| Crystal | Space group | Functional | Remark | Result |
|---|---|---|---|---|
| monoclinic DyNaO2 | C2/c | r2SCAN meta-GGA | - | unit cell volume (32 atoms) 433.9 Å³ |
| monoclinic Rh2Sc5 | C2/c | r2SCAN meta-GGA | - | unit cell volume (Z = 4) 590.5 Å³ |
| beta-InSe | P63/mmc | HSE06+D3 | - | unit cell volume 226.3 Å³; number of atoms in the cell 8 |
| monoclinic In2Bi2SrBa3S10 | Cm | PET-OMat-S+D3(BJ) (machine-learned potential) | - | unit cell volume 950.6 Å³; number of formula units Z 2 |
| hexagonal GaRhLa | P63/mmc | PET-OMAD-S (machine-learned potential) | doubtful: it relaxed to a cell whose proportions differ from the given one's by over 8% | unit cell volume 126.2 Å³; number of atoms in the cell 6; volume per atom 21.04 Å³ |
| hexagonal Zr4B2SbS | P-6m2 | HISS | - | unit cell volume 139.9 Å³; number of atoms in the cell 8; volume per atom 17.49 Å³ |
| monoclinic Zn5MgO6 | Cm | DFT (PBE) | - | unit cell volume 295.5 Å³; number of atoms in the cell 24 |
| MgNiF4 | Cmmm | DFT (PBE) | - | unit cell volume (12 atoms) 137.0 Å³ |
| monoclinic AuRbBr2Cl2 | C2/c | r²SCAN+rVV10 | - | unit cell volume (24 atoms) 714.5 Å³; volume per atom 29.77 Å³ |
| tetragonal VTl2Br4F2 | I4/mmm | r²SCAN+rVV10 | - | unit cell volume 467.5 Å³; number of atoms in the cell 18; volume per atom 25.97 Å³ |
| cubic MgCa3O | Pm-3m | r²SCAN+D3(BJ) | - | unit cell volume (5 atoms) 120.5 Å³; volume per atom 24.10 Å³ |
| tetragonal PbFe2Mn4Si | P-4m2 | PET-OMat-S (machine-learned potential) | - | unit cell volume 100.9 Å³; number of atoms in the cell 8 |
| hexagonal Co4ThPr2I | P-6m2 | r2SCAN meta-GGA | - | unit cell volume 183.0 Å³; number of atoms in the cell 8; volume per atom 22.88 Å³ |
| tetragonal TaTlN2 | I-42d | r²SCAN+rVV10 | - | unit cell volume (Z = 4) 297.4 Å³; volume per atom 18.59 Å³ |
| rhombohedral GaPt8Ba3 | R3m | r2SCAN meta-GGA | - | unit cell volume (hexagonal axes) 742.0 Å³; number of formula units Z 3 |
| trigonal V2WTa2C5 | P3m1 | PET-OMat-S (machine-learned potential) | - | unit cell volume 104.5 Å³; number of atoms in the cell 10; volume per atom 10.45 Å³ |
| Mn15Si26 | I-42d | optB88-vdW | - | unit cell volume (164 atoms) 1981 Å³ |
| Ga3InAs3Sb | Cm | r2SCAN meta-GGA | - | unit cell volume 409.4 Å³; number of atoms in the cell 16 |
| tetragonal ordered Al0.25In0.25Ga0.5As | P-42m | r2SCAN meta-GGA | - | unit cell volume (8 atoms) 193.1 Å³ |
| Ga5AlP6 | R3 | PET-OMat-S (machine-learned potential) | - | unit cell volume (hexagonal axes, 36 atoms) 752.4 Å³ |
| hexagonal TaNb2N3 | P-6m2 | SevenNet-l3i5 (machine-learned potential) | - | unit cell volume (Z = 2) 130.8 Å³; volume per atom 10.90 Å³ |
| orthorhombic Pt2Co3Fe3 | Fmmm | SevenNet-l3i5 (machine-learned potential) | - | unit cell volume 397.4 Å³; number of atoms in the cell 32 |
| orthorhombic Sn3Bi2Se6 | Cmcm | optB86b-vdW | - | unit cell volume 1246 Å³; number of atoms in the cell 44 |
| LiTiSe2 | R-3m | DFT (PBEsol) | - | unit cell volume (hexagonal axes, Z = 3) 214.2 Å³ |
| AgAl2In3Se8 | P-4 | DFT (PBEsol) | - | unit cell volume 366.5 Å³; number of atoms in the cell 14; volume per atom 26.18 Å³ |
| cubic BiPdZr | F-43m | r2SCAN meta-GGA | - | unit cell volume (Z = 4) 275.5 Å³ |
| rhombohedral ordered ScSi0.5Ge0.5S3 | R3 | optPBE-vdW | - | unit cell volume (hexagonal axes) 669.9 Å³; number of atoms in the cell 30; volume per atom 22.33 Å³ |
| Ta3SnH2 | Ama2 | r2SCAN meta-GGA | - | unit cell volume 315.4 Å³; number of formula units Z 4 |
| rhombohedral ordered Sn0.2Si0.8 | R-3m | PET-OMat-S (machine-learned potential) | - | unit cell volume (hexagonal axes, 30 atoms) 695.2 Å³ |
| cubic ZnCa3O | Pm-3m | r2SCAN meta-GGA | - | unit cell volume 110.8 Å³; number of formula units Z 1 |
| rhombohedral ZrTaCa2O6 | R3 | MACE-MPA-0 (machine-learned potential) | - | unit cell volume (hexagonal axes) 396.7 Å³; number of atoms in the cell 30; volume per atom 13.22 Å³ |
| monoclinic TaNO | C2/m | DFT (PBE) | - | unit cell volume 329.5 Å³; number of formula units Z 8 |